{"formula": "cubic BiCoZr", "sg": "F-43m", "case": "C_Bi defect", "xc": "r2SCAN with HSE06 band edges", "transition level above valence band (0/-1) [eV]": 0.62, "transition level below conduction band (0/-1) [eV]": 0.70}
{"formula": "MgCdS2", "sg": "Cm", "case": "(010) surface, 8.1 Å film", "xc": "DFT (r2SCAN)", "calculated smallest direct gap [eV]": 2.961}
{"formula": "tetragonal AgCo4Sc5", "sg": "P4/mmm", "xc": "DFT (r2SCAN)", "calculated band gap [eV]": 0.0}
{"formula": "V2Mo", "sg": "C2/m", "xc": "DFT (r2SCAN)", "volume [Å³/atom]": 14}
{"formula": "trigonal In4Sr2Ba3", "sg": "P-3m1", "xc": "DFT (r2SCAN)", "reflectance (450 nm) [%]": 51, "reflectance (550 nm) [%]": 60, "reflectance (633 nm) [%]": 59, "reflectance (650 nm) [%]": 59}
{"formula": "tetragonal Pt9Ti2Mg", "sg": "P4/mmm", "xc": "DFT (r2SCAN)", "states at Fermi level with spin-orbit coupling [per eV per atom]": 0.59, "cohesive energy with spin-orbit coupling [eV/atom]": 5.62}
{"formula": "Fm-3m Pd(100) on P63cm YInO3(10-10)", "xc": "r2SCAN+rVV10", "remark": "this method failed a lab check: work of separation", "work of separation [J/m²]": 1.62}
{"formula": "orthorhombic ordered Cs0.5Rb1.5PBr5", "sg": "Pmm2", "xc": "hybrid DFT (HSE06)", "longest distance from Rb to its first shell of neighbours [Å]": 3.992}
{"formula": "Ta6CoGa2", "sg": "P-62m", "xc": "DFT (r2SCAN)", "bulk modulus [GPa]": 210}
{"formula": "RhIrPd2", "sg": "R3m", "xc": "DFT (r2SCAN)", "states at Fermi level with spin-orbit coupling [per eV per atom]": 1.23}
{"formula": "monoclinic RhMg2Si2", "sg": "C2/m", "xc": "DFT (r2SCAN)", "elastic constant (C46) [GPa]": 1.3}
{"formula": "tetragonal Bi4Pd3CaSr2", "sg": "P-4m2", "xc": "r2SCAN+rVV10", "resistivity times mean free path along worst axis [×10⁻¹⁶ Ω m²]": 70.9}
{"formula": "tetragonal CoW4P", "sg": "P4/mcc", "xc": "DFT (PBEsol)", "formation energy [eV/atom]": -0.2}
{"formula": "rhombohedral ZrCoO3", "sg": "R-3", "xc": "HSE12s", "largest spin moment on one atom [μB]": 2.752}
{"formula": "Ge2S3", "sg": "Pnma", "xc": "HSE06 + SOC", "undoped conductivity over relaxation time (600 K) [×10¹⁸ per Ω m s]": 0.00093, "undoped conductivity over relaxation time (900 K) [×10¹⁸ per Ω m s]": 0.037}
{"formula": "triclinic Pu3CdRb2O12", "sg": "P1", "xc": "r2SCAN shifted to the HSE06 gap", "calculated onset above band gap [eV]": 0.01, "onset of direct absorption at 10 per μm [eV]": 2.45, "direct absorption at 589 nm [per μm]": 0.00, "efficiency of an ideal solar cell 0.5 μm thick by direct absorption [%]": 14.1}